Calculated properties

1. Sr4GaSi3 in Pmm2: r²SCAN (remark: metallic, and in good metals electrons carry most of the heat) Wiedemann–Franz electronic thermal conductivity at 300 K 17 W/m·K, B/G ratio 1.31, speed of longitudinal sound waves 4.86 km/s, transverse wave speed cT 2.99 km/s, mean acoustic wave velocity 3.30 km/s, Debye temperature 321 K, theoretical minimum κL 0.65 W/m·K
2. Sc3Y in P63/mmc: r²SCAN (remark: metallic, and in good metals electrons carry most of the heat) κe at 300 K (Wiedemann–Franz, PBEsol) 12 W/m·K, B/G ratio 1.58, speed of longitudinal sound waves 5.26 km/s, transverse wave speed cT 3.09 km/s, mean acoustic wave velocity 3.42 km/s, Debye temperature 339 K, theoretical minimum κL 0.71 W/m·K
3. Zr3Cu4Si2 in P-62m: r²SCAN (remark: metallic, and in good metals electrons carry most of the heat) Wiedemann–Franz electronic thermal conductivity at 300 K 9.7 W/m·K, B/G ratio 1.79, speed of longitudinal sound waves 6.12 km/s, transverse wave speed cT 3.46 km/s, mean acoustic wave velocity 3.85 km/s, Debye temperature 460 K, theoretical minimum κL 1.2 W/m·K
4. ZrAl3-type MnPd3, temp. 300 K: r²SCAN (remark: metallic, and in good metals electrons carry most of the heat; the lattice part leaves out scattering by electrons, so may be too high) κe at 300 K (Wiedemann–Franz, PBEsol) 43 W/m·K, phononic part of the thermal conductivity for heat flow along the crystallographic a axis 5.3 W/m·K, lattice thermal conductivity along the b axis 5.3 W/m·K, lattice thermal conductivity κl in the c direction 4.7 W/m·K
5. MgZrRuRh in P4mm: r²SCAN (remark: metallic, and in good metals electrons carry most of the heat) Wiedemann–Franz electronic thermal conductivity at 300 K 91 W/m·K, B/G ratio 2.13, speed of longitudinal sound waves 5.48 km/s, transverse wave speed cT 2.94 km/s, mean acoustic wave velocity 3.28 km/s, Debye temperature 387 K, theoretical minimum κL 0.99 W/m·K
6. Ba3MnN3 in P63/m: r²SCAN (remark: metallic, and in good metals electrons carry most of the heat) κe at 300 K (Wiedemann–Franz, PBEsol) 3.3 W/m·K, B/G ratio 1.74, speed of longitudinal sound waves 3.65 km/s, transverse wave speed cT 2.08 km/s, mean acoustic wave velocity 2.32 km/s, Debye temperature 243 K, theoretical minimum κL 0.54 W/m·K